formula; symmetry; functional; result
Ru5WSi4; P4/mmm, tetragonal; AM05; volume of the unit cell (Z = 1) 126.5 Å³
AlBN2; Pm, monoclinic; r2SCAN+rVV10; volume of the unit cell (Z = 1) 37.62 Å³
AsTeCl; C2/m, monoclinic; PET-OMat-S+D3(BJ) (machine-learned potential); volume of the unit cell (Z = 4) 322.2 Å³
Al6Hf10N; P-31m, trigonal; PBEsol; volume of the unit cell (Z = 1) 311.5 Å³
Ti6PtGa; Pm-3; r2SCAN; "volume of the unit cell (8 atoms) 128.0 Å³; volume per atom 16.01 Å³"
NbS2 (niobium disulphide); I41/amd, tetragonal; PET-MAD-S 1.6 (machine-learned potential); volume of the unit cell (12 atoms) 227.2 Å³
DyRh2Si2; I4/mmm; PBE; "volume of the unit cell 164.3 Å³; number of atoms in the cell 10"
TiPt2Zn; Pmmn; r2SCAN; "volume of the unit cell 117.8 Å³; number of formula units Z 2"
Ag2La4O; I4/mmm, tetragonal; r2SCAN; "volume of the unit cell 386.0 Å³; number of atoms in the cell 14"
In2Lu6O; Fm-3m, cubic; MACE-MPA-0 (machine-learned potential); volume of the unit cell (Z = 4) 850.7 Å³
AgCuLa4Mg6; Fmm2, orthorhombic; r2SCAN; "volume of the unit cell 1278 Å³; number of formula units Z 4"
ReAl15Ag16Se24S8; P1, triclinic; r2SCANh; volume of the unit cell (Z = 1) 1514 Å³
ReSSe; P-6m2, hexagonal; r2SCAN+D3(BJ); volume of the unit cell (Z = 2) 114.8 Å³
Ga3Al2InN6; P1, triclinic; r2SCAN+D3(BJ); "volume of the unit cell 138.5 Å³; number of atoms in the cell 12"
Zr7Y3Si6; Pm, monoclinic; r2SCAN; "volume of the unit cell 330.7 Å³; number of atoms in the cell 16"
CrB-type strontium monogermanide; -; PBEsol; "volume of the unit cell 223.5 Å³; number of atoms in the cell 8"
Cd2Ag3CuGe2Se4Te4; P1, triclinic; PET-MAD-S 1.6+D3(BJ) (machine-learned potential); "volume of the unit cell 443.2 Å³; number of formula units Z 1"
Ti3N2; Fddd, orthorhombic; r2SCAN; "volume of the unit cell 901.6 Å³; number of atoms in the cell 80"
Sc2MnRh5B2; P4/mbm; r2SCAN; volume of the unit cell (20 atoms) 265.2 Å³
ZnKAs; P63/mmc, hexagonal; r2SCAN; volume of the unit cell (Z = 2) 157.3 Å³
atokite (SnPd3); -; r2SCAN; "volume of the unit cell (4 atoms) 64.37 Å³; volume per atom 16.09 Å³"
Ra2GeO4; Cmce, orthorhombic; r2SCAN; "volume of the unit cell (56 atoms) 1035 Å³; volume per atom 18.49 Å³"
Al4YTb; P6/mmm, hexagonal; MACE-MPA-0 (machine-learned potential); volume of the unit cell (Z = 1) 125.2 Å³
RbFeOHF3; Pnma, orthorhombic; r2SCAN; "volume of the unit cell 376.3 Å³; number of atoms in the cell 28"
Rb3RhF6; R-3; PBEsol; "volume of the unit cell (hexagonal axes) 556.8 Å³; number of atoms in the cell 30"
SnInNaTe4; I-4, tetragonal; PBEsol; volume of the unit cell (Z = 2) 510.9 Å³
GaTa2; P63/mmc, hexagonal; vdW-DF3-opt2; "volume of the unit cell 99.76 Å³; number of atoms in the cell 6"
NbTaNa2O6; R3, rhombohedral; vdW-DF-C09; "volume of the unit cell (hexagonal axes) 356.9 Å³; number of atoms in the cell 30; volume per atom 11.90 Å³"
AuMoNb2; Fm-3m, cubic; MACE-MPA-0 (machine-learned potential); "volume of the unit cell (Z = 4) 278.3 Å³; volume per atom 17.39 Å³"
ordered CdSe0.5Te0.5; R3m, rhombohedral; vdW-DF2; "volume of the unit cell (hexagonal axes, 12 atoms) 436.3 Å³; volume per atom 36.36 Å³"
CoMnP; Pnma, orthorhombic; r2SCAN; volume of the unit cell (12 atoms) 135.6 Å³
t-zirconium oxide; -; PBE; "volume of the unit cell 69.30 Å³; number of formula units Z 2"